DFT results

## Al3 Ge2 Rh1 Sc3 (space group P-62m, hexagonal)
DFT (r2SCAN) results
bulk elastic modulus: 113 GPa